Calculated properties

According to r2SCAN+U, NaNi3O6 (C2/m) (temperature: 300) (remark: without scattering by spins) has a r2SCAN+U Boltzmann-transport lattice thermal conductivity κ_l along the highest-κ direction at room temperature of 20.04 W/(m·K), an average lattice thermal conductivity of the isotopically pure crystal at room temperature (BTE, r2SCAN+U) of 14.17 W/(m·K), a κ_ph,a (300 K, r2SCAN+U BTE) of 20.04 W/(m·K), a lattice thermal conductivity along the b axis at room temperature (BTE, r2SCAN+U) of 19.84 W/(m·K) and a lattice thermal conductivity along the c axis at room temperature (BTE, r2SCAN+U) of 3.40 W/(m·K).